First-principles data

## La4In5 (P63/mcm)
r2SCAN results
states at the Fermi level per eV per atom of its element (La 5d): 0.97
states at the Fermi level per eV per atom of its element (La 4f): 0.11
states at the Fermi level per eV per atom of its element (In 5s): 0.054
states at the Fermi level per eV per atom of its element (In 5p): 0.44

## AgBiSe3 (Cmcm)
r²SCAN+rVV10 results
states at the Fermi level per eV per atom of its element (Ag 4d): 0.036
states at the Fermi level per eV per atom of its element (Bi 6s): 0.00
states at the Fermi level per eV per atom of its element (Bi 6p): 0.044
states at the Fermi level per eV per atom of its element (Se 4p): 0.084

## Ga₅Ir₆Ni (Immm)
r2SCAN results
states at the Fermi level per eV per atom of its element (Ni 3d): 1.38
states at the Fermi level per eV per atom of its element (Ir 5d): 0.32
states at the Fermi level per eV per atom of its element (Ga 4s): 0.013
states at the Fermi level per eV per atom of its element (Ga 4p): 0.045

## Hf3AuCN (P-3m1)
r2SCAN results
states at the Fermi level per eV per atom of its element (Hf 5d): 0.38
states at the Fermi level per eV per atom of its element (Au 5d): 0.081
states at the Fermi level per eV per atom of its element (C 2p): 0.070
states at the Fermi level per eV per atom of its element (N 2p): 0.085

## AgMn₂Ti₃ (P4/mmm)
r2SCAN results
states at the Fermi level per eV per atom of its element (Ti 3d): 0.53
states at the Fermi level per eV per atom of its element (Mn 3d): 0.44
states at the Fermi level per eV per atom of its element (Ag 4d): 0.081

## ZrSc₆Y (P6̄m2)
r2SCAN results
states at the Fermi level per eV per atom of its element (Y 4d): 0.81
states at the Fermi level per eV per atom of its element (Sc 3d): 0.85
states at the Fermi level per eV per atom of its element (Zr 4d): 1.42

## YbAg2Se2 (P-3m1)
r2SCAN results
states at the Fermi level per eV per atom of its element (Ag 4d): 0.002
states at the Fermi level per eV per atom of its element (Yb 5d): 0.005
states at the Fermi level per eV per atom of its element (Yb 4f): 1.47
states at the Fermi level per eV per atom of its element (Se 4p): 0.013

## Zn₅Cu₂Ir (I4/mmm)
r2SCAN results
states at the Fermi level per eV per atom of its element (Ir 5d): 0.49
states at the Fermi level per eV per atom of its element (Cu 3d): 0.059
states at the Fermi level per eV per atom of its element (Zn 3d): 0.008

## GaAu₃Ag (P2₁/m)
r2SCAN results
states at the Fermi level per eV per atom of its element (Ag 4d): 0.053
states at the Fermi level per eV per atom of its element (Au 5d): 0.097
states at the Fermi level per eV per atom of its element (Ga 4s): 0.17
states at the Fermi level per eV per atom of its element (Ga 4p): 0.38

## Rb₄O₆ (Fdd2)
r2SCAN results
states at the Fermi level per eV per atom of its element (O 2p): 0.65

## Pt3Ga2 (P63/mmc)
r2SCAN results
states at the Fermi level per eV per atom of its element (Pt 5d): 0.095
states at the Fermi level per eV per atom of its element (Ga 4s): 0.028
states at the Fermi level per eV per atom of its element (Ga 4p): 0.099

## La2Ga5Al (Amm2)
r2SCAN results
states at the Fermi level per eV per atom of its element (La 5d): 0.43
states at the Fermi level per eV per atom of its element (La 4f): 0.075
states at the Fermi level per eV per atom of its element (Ga 4s): 0.019
states at the Fermi level per eV per atom of its element (Ga 4p): 0.21
states at the Fermi level per eV per atom of its element (Al 3p): 0.21

## Sn₂FeLa₂ (C2/m)
r2SCAN results
states at the Fermi level per eV per atom of its element (La 5d): 0.55
states at the Fermi level per eV per atom of its element (La 4f): 0.056
states at the Fermi level per eV per atom of its element (Fe 3d): 0.61
states at the Fermi level per eV per atom of its element (Sn 5s): 0.012
states at the Fermi level per eV per atom of its element (Sn 5p): 0.17

## AuPdRhY (Pmmm)
r2SCAN results
states at the Fermi level per eV per atom of its element (Y 4d): 0.32
states at the Fermi level per eV per atom of its element (Rh 4d): 0.94
states at the Fermi level per eV per atom of its element (Pd 4d): 0.23
states at the Fermi level per eV per atom of its element (Au 5d): 0.12

## Zn₁₆MgY₂ (R3m)
r2SCAN results
states at the Fermi level per eV per atom of its element (Y 4d): 0.69
states at the Fermi level per eV per atom of its element (Zn 3d): 0.005

## Rh₄MgY₂As₃ (P4̄m2)
r2SCAN results
states at the Fermi level per eV per atom of its element (Y 4d): 0.50
states at the Fermi level per eV per atom of its element (Rh 4d): 0.35
states at the Fermi level per eV per atom of its element (As 4s): 0.021
states at the Fermi level per eV per atom of its element (As 4p): 0.26

## Bi₅VTi₁₀ (I422)
r2SCAN results
states at the Fermi level per eV per atom of its element (Ti 3d): 1.00
states at the Fermi level per eV per atom of its element (V 3d): 0.57
states at the Fermi level per eV per atom of its element (Bi 6s): 0.006
states at the Fermi level per eV per atom of its element (Bi 6p): 0.071

## BiY₈Sb₅ (I4̄)
r²SCAN+rVV10 results
states at the Fermi level per eV per atom of its element (Y 4d): 0.87
states at the Fermi level per eV per atom of its element (Bi 6s): 0.007
states at the Fermi level per eV per atom of its element (Bi 6p): 0.074
states at the Fermi level per eV per atom of its element (Sb 5s): 0.006
states at the Fermi level per eV per atom of its element (Sb 5p): 0.068

## HfRh3Zn2 (P-3m1)
r2SCAN results
states at the Fermi level per eV per atom of its element (Hf 5d): 0.22
states at the Fermi level per eV per atom of its element (Rh 4d): 0.31
states at the Fermi level per eV per atom of its element (Zn 3d): 0.008

## β-LiPb (Pm-3m)
r2SCAN results
states at the Fermi level per eV per atom of its element (Pb 6s): 0.071
states at the Fermi level per eV per atom of its element (Pb 6p): 0.53

## RuY₃Ca (P2₁/m)
r2SCAN results
states at the Fermi level per eV per atom of its element (Ca 3d): 0.72
states at the Fermi level per eV per atom of its element (Y 4d): 1.01
states at the Fermi level per eV per atom of its element (Ru 4d): 0.36

## Hf3Zr2Pt2 (C2/m)
r2SCAN results
states at the Fermi level per eV per atom of its element (Hf 5d): 0.68
states at the Fermi level per eV per atom of its element (Zr 4d): 1.05
states at the Fermi level per eV per atom of its element (Pt 5d): 0.17

## Ir2Zn11 (I-43m)
r2SCAN results
states at the Fermi level per eV per atom of its element (Ir 5d): 0.49
states at the Fermi level per eV per atom of its element (Zn 3d): 0.008

## Ca₂KCs₃F₉ (P3̄m1)
r2SCAN results
states at the Fermi level per eV per atom of its element (Ca 3d): 0.010
states at the Fermi level per eV per atom of its element (F 2p): 1.62

## AgTe₂ (Pnnm)
r²SCAN+rVV10 results
states at the Fermi level per eV per atom of its element (Ag 4d): 0.17
states at the Fermi level per eV per atom of its element (Te 5s): 0.009
states at the Fermi level per eV per atom of its element (Te 5p): 0.58

## Sn₂Al₄Y₃ (C2/m)
r2SCAN results
states at the Fermi level per eV per atom of its element (Y 4d): 0.60
states at the Fermi level per eV per atom of its element (Al 3p): 0.19
states at the Fermi level per eV per atom of its element (Sn 5s): 0.026
states at the Fermi level per eV per atom of its element (Sn 5p): 0.12

## Rh₃Ca₂As (R3̄m)
r2SCAN results
states at the Fermi level per eV per atom of its element (Ca 3d): 0.13
states at the Fermi level per eV per atom of its element (Rh 4d): 0.62
states at the Fermi level per eV per atom of its element (As 4s): 0.018
states at the Fermi level per eV per atom of its element (As 4p): 0.33

## ZrMg₁₂Sc₃ (P4/mmm)
r2SCAN results
states at the Fermi level per eV per atom of its element (Sc 3d): 1.67
states at the Fermi level per eV per atom of its element (Zr 4d): 1.42

## CuLi₂As (P6₃/mmc)
r2SCAN results
states at the Fermi level per eV per atom of its element (Cu 3d): 0.068
states at the Fermi level per eV per atom of its element (As 4s): 0.002
states at the Fermi level per eV per atom of its element (As 4p): 0.16

## Hf2ZnIn (P4/mmm)
r2SCAN results
states at the Fermi level per eV per atom of its element (Hf 5d): 1.32
states at the Fermi level per eV per atom of its element (Zn 3d): 0.030
states at the Fermi level per eV per atom of its element (In 5s): 0.012
states at the Fermi level per eV per atom of its element (In 5p): 0.21

## Mg6Ni5Rh (Cmmm)
r2SCAN results
states at the Fermi level per eV per atom of its element (Ni 3d): 0.35
states at the Fermi level per eV per atom of its element (Rh 4d): 0.21

## Zn₆NbTi₂ (P6/mmm)
r2SCAN results
states at the Fermi level per eV per atom of its element (Ti 3d): 1.52
states at the Fermi level per eV per atom of its element (Nb 4d): 0.97
states at the Fermi level per eV per atom of its element (Zn 3d): 0.020